Cs4SbBr (space group C2/c) was studied in r2SCAN+rVV10, where its main component Vzz of the EFG tensor at Sb equals 12.1 ×10²¹ V/m², its Sb quadrupolar asymmetry parameter ηQ equals 0.27, its unsigned quadrupole coupling constant (QCC) of Sb equals 158 MHz, its frequency of the uppermost Sb NQR line equals 46.8 MHz, its main component Vzz of the EFG tensor at Br equals -7.32 ×10²¹ V/m² and its Br quadrupolar asymmetry parameter ηQ equals 0.03.
Fe(BC4N4)2·2H2O (space group I-42d) was studied in r2SCAN+rVV10, where its main component Vzz of the EFG tensor at Fe equals 15.5 ×10²¹ V/m², its Fe quadrupolar asymmetry parameter ηQ equals 0.00, its main component Vzz of the EFG tensor at B equals 0.114 ×10²¹ V/m², its B quadrupolar asymmetry parameter ηQ equals 0.66, its unsigned quadrupole coupling constant (QCC) of B equals 0.112 MHz and its frequency of the uppermost B NQR line equals 0.060 MHz.
Al3NiSc (space group P21/m) was studied in DFT-r2SCAN, where its main component Vzz of the EFG tensor at Sc equals 3.08 ×10²¹ V/m², its Sc quadrupolar asymmetry parameter ηQ equals 0.08, its unsigned quadrupole coupling constant (QCC) of Sc equals 16.4 MHz, its frequency of the uppermost Sc NQR line equals 3.51 MHz, its main component Vzz of the EFG tensor at Ni equals 2.62 ×10²¹ V/m² and its Ni quadrupolar asymmetry parameter ηQ equals 0.25.
Within DFT-r2SCAN, Lu2Ni3Si5 (space group Ibam) is found to have a main component Vzz of the EFG tensor at Lu of 7.87 ×10²¹ V/m², a Lu quadrupolar asymmetry parameter ηQ of 0.79, an unsigned quadrupole coupling constant (QCC) of Lu of 664 MHz and a frequency of the uppermost Lu NQR line of 133 MHz.
Within r2SCAN+rVV10, Sr4BiTe2Br (space group I4/mmm) is found to have a main component Vzz of the EFG tensor at Br of 0.70 ×10²¹ V/m², a Br quadrupolar asymmetry parameter ηQ of 0.00, an unsigned quadrupole coupling constant (QCC) of Br of 5.19 MHz and a frequency of the uppermost Br NQR line of 2.60 MHz.
IrCoKCl6 (space group C2) was studied in r2SCAN+U+rVV10, where its main component Vzz of the EFG tensor at K equals -1.61 ×10²¹ V/m², its K quadrupolar asymmetry parameter ηQ equals 0.02, its unsigned quadrupole coupling constant (QCC) of K equals 2.34 MHz, its frequency of the uppermost K NQR line equals 1.17 MHz, its main component Vzz of the EFG tensor at Co equals 8.69 ×10²¹ V/m² and its Co quadrupolar asymmetry parameter ηQ equals 0.07.
Ga2CuMgSc4 (space group R-3m) was studied in DFT-r2SCAN, where its main component Vzz of the EFG tensor at Mg equals -0.55 ×10²¹ V/m², its Mg quadrupolar asymmetry parameter ηQ equals 0.00, its unsigned quadrupole coupling constant (QCC) of Mg equals 2.64 MHz, its frequency of the uppermost Mg NQR line equals 0.792 MHz, its main component Vzz of the EFG tensor at Cu equals 1.97 ×10²¹ V/m² and its Cu quadrupolar asymmetry parameter ηQ equals 0.00.
FeMoTa6 (space group I4/mmm) was studied in DFT-r2SCAN, where its main component Vzz of the EFG tensor at Mo equals -8.06 ×10²¹ V/m², its Mo quadrupolar asymmetry parameter ηQ equals 0.00, its unsigned quadrupole coupling constant (QCC) of Mo equals 4.29 MHz and its frequency of the uppermost Mo NQR line equals 1.29 MHz.
Within r2SCAN+rVV10, AgGaI4O12 (space group P-1) is found to have a main component Vzz of the EFG tensor at Ag of 4.99 ×10²¹ V/m², an Ag quadrupolar asymmetry parameter ηQ of 0.81, a main component Vzz of the EFG tensor at Ga of -2.72 ×10²¹ V/m², a Ga quadrupolar asymmetry parameter ηQ of 0.54, an unsigned quadrupole coupling constant (QCC) of Ga of 11.2 MHz and a frequency of the uppermost Ga NQR line of 5.89 MHz.
Within DFT-r2SCAN, Al3CoNb3Ge2 (space group P-62m) is found to have a main component Vzz of the EFG tensor at Nb of -2.56 ×10²¹ V/m², a Nb quadrupolar asymmetry parameter ηQ of 0.45, an unsigned quadrupole coupling constant (QCC) of Nb of 19.8 MHz, a frequency of the uppermost Nb NQR line of 3.25 MHz, a main component Vzz of the EFG tensor at Co of -2.93 ×10²¹ V/m² and a Co quadrupolar asymmetry parameter ηQ of 0.00.
CrMg2SbO6 (space group P21/m) was studied in r2SCAN+U, where its main component Vzz of the EFG tensor at Cr equals -2.02 ×10²¹ V/m², its Cr quadrupolar asymmetry parameter ηQ equals 0.44, its unsigned quadrupole coupling constant (QCC) of Cr equals 7.33 MHz, its frequency of the uppermost Cr NQR line equals 3.78 MHz, its main component Vzz of the EFG tensor at Sb equals 15.8 ×10²¹ V/m² and its Sb quadrupolar asymmetry parameter ηQ equals 0.27.
Pt5MnAs (space group P4/mmm) was studied in DFT-r2SCAN, where its main component Vzz of the EFG tensor at Mn equals -0.05 ×10²¹ V/m², its Mn quadrupolar asymmetry parameter ηQ equals 0.00, its unsigned quadrupole coupling constant (QCC) of Mn equals 0.423 MHz, its frequency of the uppermost Mn NQR line equals 0.127 MHz, its main component Vzz of the EFG tensor at As equals 2.94 ×10²¹ V/m² and its As quadrupolar asymmetry parameter ηQ equals 0.00.